CaNi2PH (space group Cmcm, orthorhombic) by r²SCAN => energy above hull 0.0 meV/atom, cohesive energy 4.18 eV/atom, states at Fermi level 0.29 per eV per atom, unenhanced Sommerfeld coefficient 3.45 mJ/(mol K²), density 5.19 g/cm³
LaY2Bi3 (space group P-3m1, trigonal) by r²SCAN+rVV10 => energy above hull 6 meV/atom, cohesive energy 4.62 eV/atom, states at Fermi level 0.11 per eV per atom, unenhanced Sommerfeld coefficient 1.56 mJ/(mol K²), density 7.95 g/cm³, formation energy with spin-orbit coupling -1.175 eV/atom
CuGe4Te5 (space group I4/mmm, tetragonal) by r²SCAN+rVV10 => energy above hull 93 meV/atom, cohesive energy 3.28 eV/atom, states at Fermi level 0.34 per eV per atom, unenhanced Sommerfeld coefficient 8.1 mJ/(mol K²), density 6.67 g/cm³, formation energy with spin-orbit coupling 0.017 eV/atom
TiPd2Cu (space group Pmmn, orthorhombic) by r²SCAN => energy above hull 15 meV/atom, cohesive energy 4.71 eV/atom, states at Fermi level 0.49 per eV per atom, unenhanced Sommerfeld coefficient 4.60 mJ/(mol K²), density 9.54 g/cm³
Y2Pt3AuGe4 (space group P-4m2) by r²SCAN => energy above hull 21 meV/atom, cohesive energy 5.26 eV/atom, states at Fermi level 0.43 per eV per atom, unenhanced Sommerfeld coefficient 10.0 mJ/(mol K²), density 11.07 g/cm³, formation energy with spin-orbit coupling -0.832 eV/atom
BaRh2GaAs (space group I4mm, tetragonal) by r²SCAN => energy above hull 31 meV/atom, cohesive energy 4.60 eV/atom, states at Fermi level 0.25 per eV per atom, unenhanced Sommerfeld coefficient 2.95 mJ/(mol K²), density 7.58 g/cm³
VS2F5 (space group P1, triclinic) by r²SCAN+U+rVV10 => energy above hull 137 meV/atom, states at Fermi level 0.40 per eV per atom, unenhanced Sommerfeld coefficient 7.60 mJ/(mol K²), density 2.74 g/cm³
Hf2SiAs3 (space group P-4m2, tetragonal) by r²SCAN => energy above hull 11 meV/atom, cohesive energy 5.13 eV/atom, states at Fermi level 0.27 per eV per atom, unenhanced Sommerfeld coefficient 3.78 mJ/(mol K²), density 9.33 g/cm³, formation energy with spin-orbit coupling -0.797 eV/atom
La8MgAl7O24 (space group Pm-3m, cubic) by r²SCAN => energy above hull 31 meV/atom, cohesive energy 6.68 eV/atom, states at Fermi level 0.35 per eV per atom, unenhanced Sommerfeld coefficient 32.8 mJ/(mol K²), density 6.44 g/cm³
CePd6Bi (space group P4/mmm, tetragonal) by r²SCAN => energy above hull 21 meV/atom, cohesive energy 4.38 eV/atom, states at Fermi level 0.48 per eV per atom, unenhanced Sommerfeld coefficient 9.04 mJ/(mol K²), density 11.76 g/cm³, formation energy with spin-orbit coupling -0.500 eV/atom
Y2Ag3Sn (space group Fmmm, orthorhombic) by r²SCAN => energy above hull 76 meV/atom, cohesive energy 3.77 eV/atom, states at Fermi level 0.57 per eV per atom, unenhanced Sommerfeld coefficient 7.98 mJ/(mol K²), density 7.49 g/cm³, formation energy with spin-orbit coupling -0.417 eV/atom
ScHf3S6 (space group C2/m) by r²SCAN => energy above hull 16 meV/atom, cohesive energy 5.95 eV/atom, states at Fermi level 0.47 per eV per atom, unenhanced Sommerfeld coefficient 11.0 mJ/(mol K²), density 6.41 g/cm³, formation energy with spin-orbit coupling -1.863 eV/atom
Ca6Al2Sb (space group Immm) by r²SCAN => energy above hull 96 meV/atom, cohesive energy 2.87 eV/atom, states at Fermi level 0.64 per eV per atom, unenhanced Sommerfeld coefficient 13.50 mJ/(mol K²), density 2.40 g/cm³, formation energy with spin-orbit coupling -0.401 eV/atom
Zr3Co6Si5 (space group Pmmn, orthorhombic) by r²SCAN => energy above hull 28 meV/atom, cohesive energy 5.60 eV/atom, states at Fermi level 0.31 per eV per atom, unenhanced Sommerfeld coefficient 10.2 mJ/(mol K²), density 6.87 g/cm³
V6W5Al (space group Immm, orthorhombic) by r²SCAN => energy above hull 38 meV/atom, cohesive energy 6.07 eV/atom, states at Fermi level 0.71 per eV per atom, unenhanced Sommerfeld coefficient 20.2 mJ/(mol K²), density 12.04 g/cm³, formation energy with spin-orbit coupling -0.111 eV/atom
Ba2PdZn4Si3 (space group P-4m2, tetragonal) by r²SCAN => energy above hull 76 meV/atom, cohesive energy 3.19 eV/atom, states at Fermi level 0.24 per eV per atom, unenhanced Sommerfeld coefficient 5.7 mJ/(mol K²), density 5.88 g/cm³